Calculated properties

With r2SCAN meta-GGA, we obtain for C6H10O3N2·H2O (space group P1, no. 1) an Eg (r2SCAN, no SOC) of 4.75 eV.

Calculations on Na3Ba3AsSb2 (space group P-62m) with PET-OMat-S (machine-learned potential) yield a cell volume per atom of 35 A^3/atom.

With r2SCAN+SOC, we obtain for As2SeS2 (space group P2_1/c, no. 14) (remark: The undoped crystal's own electrons and holes change the coefficient by 10 μV/K or more up to 10¹⁸ per cm³ at 900 K, and the second set's often at heavier doping and lower temperature too. Those values hang on the gap, and on giving electrons and holes the same relaxation time. r2SCAN usually makes a gap too narrow. HSE06 gives these bands a gap of 1.80 eV) an intrinsic Seebeck coefficient along the direction of highest electrical conductivity at 600 K of -696 uV/K, an intrinsic Seebeck coefficient along the direction of highest electrical conductivity at 900 K of -513 uV/K, an intrinsic S at T = 600 K along the principal axis with the second-largest σ of 103 uV/K, an intrinsic S at T = 900 K along the principal axis with the second-largest σ of -59 uV/K, an undoped Seebeck coefficient along the third-best conducting direction at 600 K of 57 uV/K and an undoped Seebeck coefficient along the third-best conducting direction at 900 K of 6 uV/K.

Calculations on RbKAgF6 (space group Cm) with r2SCAN meta-GGA yield a magnetic moment of 0.0 μB/atom.

Calculations on Ca3SnSe4 (space group P4/mmm, no. 123) with SCAN+rVV10 yield a calculated energy band gap of 0.5 eV.

With HSE06 hybrid DFT, we obtain for a sulfur substitutional on phosphorus in Be2GeSiP4 (space group I-4, no. 82) (1 of 16 replaced) (remark: doubtful: it includes the strain energy of another functional's geometry) a ΔE_sub of 0.7 eV.

With DFT-LDA, we obtain for Au3ZnAl2 (space group P4/mmm, no. 123) an average DOS within approximately ±0.2 eV of the Fermi level of 0.270 states/eV per atom.

Calculations on BaHo2CuO5 (space group Pnma, no. 62) with r2SCAN+D3 yield a formation enthalpy of -3.1 eV atom⁻¹.

Calculations on non-crystalline Hf24.6La13.9O44.3N17.2 with r2SCAN+rVV10 (remark: a learned potential made the glass; this method failed its lab check; its conductivities tend to be low) yield an AF thermal conductivity at 100 K of 0.404 W/mK, an AF thermal conductivity at 150 K of 0.533 W/mK, an AF thermal conductivity at 200 K of 0.627 W/mK, an AF thermal conductivity at 250 K of 0.694 W/mK, an AF thermal conductivity at 400 K of 0.798 W/mK and an AF thermal conductivity at 500 K of 0.830 W/mK.

With r2SCAN+rVV10, we obtain for a BaSrMgSbP(0 1 0) slab (space group Cmc2_1, no. 36) (terminated by Ba over P) a surface formation energy of 0.8 J/m^2.

Calculations on SrCo2(PO4)2 (space group P-1, no. 2) (for T = 300 K) with r2SCAN+U yield a single-grain lattice thermal conductivity κl (a axis, 100 nm grain) of 1.9 W/mK, a lattice contribution to the thermal conductivity along b within one grain of size 100 nm of 1.6 W/mK and a phonon thermal conductivity in the c direction inside one 100 nm grain of 1.6 W/mK.

With r2SCAN meta-GGA, we obtain for CdSc2Zr (space group P4/mmm, no. 123) (+2.25% biaxial strain parallel to (001)) a cell volume per atom of 23 A^3/atom.